Calculated properties

Task: estimate the PBEsol, with HSE06's band energies result for B1 SrO.
Answer: relative contribution of acoustic modes to the resistivity of holes, to the nearest 5% 10 %, hole momentum relaxation time 7 fs, μ_p along the axis of maximum hole mobility, from full matrix elements 8 cm2/V·s, thermopower magnitude at a hole density of 10¹⁸ cm⁻³ from the same model 610 uV/K, valence-band DOS mass m*_DOS based on HSE06 band energies 3.15 m_0 and hole weighted mobility μ_w (mobility × DOS mass^(3/2)) 44 cm2/V·s